| formula | space group | lab value | theory | result |
|---|---|---|---|---|
| Fe$_{10}$GaB$_{3}$ | Fm$\bar{3}$m, no. 225 | - | r²SCAN | rigidity modulus 74 GPa; Young modulus 196 GPa |
| Co$_{2}$Ga | Pnma, no. 62 | - | r²SCAN | rigidity modulus 67.9 GPa; Young modulus 179 GPa; Poisson ratio 0.32; density 8.71 g/cm^3; modulus of hydrostatic compression 163 GPa; Ranganathan–Ostoja-Starzewski anisotropy index 2.6 |
| MgPd$_{4}$Ga$_{3}$ | R3, no. 146 | - | r²SCAN | rigidity modulus 39.3 GPa; Young modulus 108 GPa; Poisson ratio 0.37; density 9.12 g/cm^3; modulus of hydrostatic compression 137 GPa; Ranganathan–Ostoja-Starzewski anisotropy index 0.25 |
| Al$_{2}$WO$_{6}$ | P321, no. 150 | - | r²SCAN+U | rigidity modulus 127 GPa; Young modulus 320 GPa |
| Sb$_{4}$Se$_{3}$ | R$\bar{3}$m, no. 166 | - | r²SCAN+rVV10 | rigidity modulus 20.9 GPa; Young modulus 52.5 GPa; Poisson ratio 0.25; density 6.04 g/cm^3; modulus of hydrostatic compression 30.5 GPa; Ranganathan–Ostoja-Starzewski anisotropy index 2.2 |
| LaPtAlO$_{6}$ | P312, no. 149 | - | r²SCAN | rigidity modulus 52.6 GPa; Young modulus 141 GPa; Poisson ratio 0.34; density 6.50 g/cm^3; modulus of hydrostatic compression 146 GPa; Ranganathan–Ostoja-Starzewski anisotropy index 0.97 |
| Y$_{2}$MnIr$_{4}$Ga$_{3}$ | P$\bar{4}$m2, no. 115 | - | r²SCAN | rigidity modulus 33.3 GPa; Young modulus 92.9 GPa; Poisson ratio 0.40; density 11.2 g/cm^3; modulus of hydrostatic compression 149 GPa; Ranganathan–Ostoja-Starzewski anisotropy index 0.77 |
| Sr$_{2}$Cu$_{2}$In | Immm, no. 71 | - | r²SCAN | rigidity modulus 20 GPa; Young modulus 51 GPa |
| Y3Sc2 | R-3m | - | r²SCAN | rigidity modulus 25.7 GPa; Young modulus 64.1 GPa; Poisson ratio 0.25; density 3.92 g/cm^3; modulus of hydrostatic compression 42.3 GPa; Ranganathan–Ostoja-Starzewski anisotropy index 1.6 |
| SbS$_{2}$ | C2/m, no. 12 | - | r²SCAN+rVV10 | rigidity modulus 21.2 GPa; Young modulus 52.7 GPa; Poisson ratio 0.24; density 4.42 g/cm^3; modulus of hydrostatic compression 32.3 GPa; Ranganathan–Ostoja-Starzewski anisotropy index 0.78 |
| Ra$_{10}$(PO$_{4}$)$_{6}$S | P$\bar{3}$, no. 147 | - | r²SCAN | rigidity modulus 26 GPa; Young modulus 68 GPa |
| rocksalt lanthanum nitride | - | - | r²SCAN | rigidity modulus 72 GPa; Young modulus 183 GPa |
| Sb$_{4}$O$_{5}$Cl$_{2}$ | P2$_{1}$/c, no. 14 | density 5.01 g/cm³ | r²SCAN+rVV10 | rigidity modulus 18.4 GPa; Young modulus 47.6 GPa; Poisson ratio 0.29; density 4.98 g/cm^3; modulus of hydrostatic compression 36.0 GPa; Ranganathan–Ostoja-Starzewski anisotropy index 2.0 |
| Sc$_{3}$As$_{2}$ | Pnma, no. 62 | - | r²SCAN | rigidity modulus 58.4 GPa; Young modulus 144 GPa; Poisson ratio 0.24; density 4.60 g/cm^3; modulus of hydrostatic compression 90.8 GPa; Ranganathan–Ostoja-Starzewski anisotropy index 0.15 |
| cadmium chloride | R$\bar{3}$m, no. 166 | density 4.08 g/cm³ (rhombohedral, 298 K) | r²SCAN+rVV10 | rigidity modulus 11.7 GPa; Young modulus 30.1 GPa; Poisson ratio 0.29; density 4.11 g/cm^3; modulus of hydrostatic compression 20.9 GPa; Ranganathan–Ostoja-Starzewski anisotropy index 1.6 |
| NbFePt$_{6}$ | P4/mmm, no. 123 | - | r²SCAN | rigidity modulus 95.7 GPa; Young modulus 255 GPa; Poisson ratio 0.33; density 18 g/cm^3; modulus of hydrostatic compression 256 GPa; Ranganathan–Ostoja-Starzewski anisotropy index 0.61 |
| Mn2ZrTaO8 | Cmmm | - | r²SCAN+U | rigidity modulus 95.5 GPa; Young modulus 247 GPa; Poisson ratio 0.29; density 6.35 g/cm^3; modulus of hydrostatic compression 194 GPa; Ranganathan–Ostoja-Starzewski anisotropy index 1.8 |
| AlCr$_{2}$S$_{4}$ | Fd$\bar{3}$m, no. 227 | - | r²SCAN | rigidity modulus 37.3 GPa; Young modulus 98.2 GPa; Poisson ratio 0.32; density 3.40 g/cm^3; modulus of hydrostatic compression 88.6 GPa; Ranganathan–Ostoja-Starzewski anisotropy index 0.78 |
| TaNb$_{2}$Zn | P4/mmm, no. 123 | - | r²SCAN | rigidity modulus 50.9 GPa; Young modulus 139 GPa; Poisson ratio 0.36; density 10.6 g/cm^3; modulus of hydrostatic compression 169 GPa; Ranganathan–Ostoja-Starzewski anisotropy index 1.5 |
| CoSn$_{3}$ | Cmce, no. 64 | CoSn3 (phase not stated): Young's modulus 98.5 GPa | r²SCAN | rigidity modulus 47 GPa; Young modulus 109 GPa |
| Y$_{2}$GaSn | Amm2, no. 38 | - | r²SCAN | rigidity modulus 48.8 GPa; Young modulus 119 GPa; Poisson ratio 0.22; density 5.91 g/cm^3; modulus of hydrostatic compression 72.2 GPa; Ranganathan–Ostoja-Starzewski anisotropy index 0.44 |
| Hf$_{2}$B$_{2}$N | P$\bar{6}$m2, no. 187 | - | r²SCAN | rigidity modulus 219 GPa; Young modulus 515 GPa |
| Ba$_{2}$CeTa$_{2}$N$_{6}$ | I4/mmm, no. 139 | - | r²SCAN | rigidity modulus 67.3 GPa; Young modulus 173 GPa; Poisson ratio 0.28; density 8.17 g/cm^3; modulus of hydrostatic compression 128 GPa; Ranganathan–Ostoja-Starzewski anisotropy index 1.1 |
| PbBi2S4 | R-3m | - | r²SCAN+rVV10 | rigidity modulus 23 GPa; Young modulus 58 GPa |
| Sr2FeOsO6 | I4/m | - | r²SCAN+U | rigidity modulus 75 GPa; Young modulus 198 GPa |
| ordered AuIn$_{1.5}$Al$_{0.5}$ | P$\bar{4}$m2, no. 115 | - | r²SCAN | rigidity modulus 26.9 GPa; Young modulus 72.7 GPa; Poisson ratio 0.35; density 9.55 g/cm^3; modulus of hydrostatic compression 80.6 GPa; Ranganathan–Ostoja-Starzewski anisotropy index 0.20 |
| Na2BeO2 | Ibam | - | r²SCAN | rigidity modulus 49 GPa; Young modulus 124 GPa |
| Ti$_{5}$ON$_{4}$ | I4/m, no. 87 | - | r²SCAN | rigidity modulus 179 GPa; Young modulus 442 GPa |
| Ba$_{5}$As$_{2}$OS | Cmc2$_{1}$, no. 36 | - | r²SCAN+rVV10 | rigidity modulus 16.0 GPa; Young modulus 41.4 GPa; Poisson ratio 0.29; density 5.03 g/cm^3; modulus of hydrostatic compression 31.7 GPa; Ranganathan–Ostoja-Starzewski anisotropy index 1.8 |
| PtGaCrO6 | P42nm | - | r²SCAN | rigidity modulus 104 GPa; Young modulus 272 GPa; Poisson ratio 0.31; density 7.60 g/cm^3; modulus of hydrostatic compression 239 GPa; Ranganathan–Ostoja-Starzewski anisotropy index 2.5 |
| Sc$_{2}$NiRh | Fm$\bar{3}$m, no. 225 | - | r²SCAN | rigidity modulus 41.7 GPa; Young modulus 113 GPa; Poisson ratio 0.36; density 6.47 g/cm^3; modulus of hydrostatic compression 132 GPa; Ranganathan–Ostoja-Starzewski anisotropy index 0.59 |
| barium copper sulfur fluoride | P4/nmm, no. 129 | - | r²SCAN+rVV10 | rigidity modulus 32 GPa; Young modulus 84 GPa |